First-principles data

Calculations on TiAg4Al (Cmmm) with PBEsol yield a volume of the conventional unit cell of 193.5 Å³, a number of atoms in the cell of 12 and a volume per atom of 16.13 Å³.

With GFN1-xTB (tight binding), we obtain for the zirconium titanium selenide ZrTi₂Se₆ (R3̄) (remark: doubtful: it relaxed to a cell whose proportions differ from the given one's by over 8%) a volume of the conventional unit cell (hexagonal axes, 27 atoms) of 556.0 Å³.

Calculations on the silver copper tantalum telluride Ag₂CuTaTe₄ (P4̄2m) with HSE06 yield a volume of the conventional unit cell of 253.9 Å³ and a number of formula units Z of 1.

Calculations on B₄P₂AsSb (R3m) with PBEsol yield a volume of the conventional unit cell (hexagonal axes, 24 atoms) of 325.5 Å³ and a volume per atom of 13.56 Å³.

Calculations on KVS₂O₈ (C2/m) with r²SCAN yield a volume of the conventional unit cell (24 atoms) of 331.2 Å³ and a volume per atom of 13.80 Å³.

With r²SCAN, we obtain for LiCa2Ge6 (Amm2) a volume of the conventional unit cell (18 atoms) of 370.8 Å³.

Calculations on GaBSb₂ (P4̄m2) with PBEsol yield a volume of the conventional unit cell of 90.97 Å³ and a number of atoms in the cell of 4.

With PBE, we obtain for the tantalum chromium nickel carbide Ta₆Cr₃Ni₃C₂ (Imm2) a volume of the conventional unit cell of 744.8 Å³, a number of formula units Z of 4 and a volume per atom of 13.30 Å³.

With PBEsol, we obtain for chalcopyrite cadmium germanium arsenide a volume of the conventional unit cell (Z = 4) of 399.8 Å³ and a volume per atom of 24.99 Å³.

Calculations on Th2Cu2Sn (Cmmm) with r²SCAN yield a volume of the conventional unit cell (10 atoms) of 229.5 Å³ and a volume per atom of 22.95 Å³.

Calculations on WMoS4 (Pmma) with GFN1-xTB (tight binding) (remark: doubtful: it relaxed to a cell whose proportions differ from the given one's by over 8%) yield a volume of the conventional unit cell of 207.9 Å³ and a number of formula units Z of 2.

With PET-OMAD-S (machine-learned potential), we obtain for the aluminum boride Al₂B (R3̄m) a volume of the conventional unit cell (hexagonal axes) of 229.5 Å³ and a number of atoms in the cell of 18.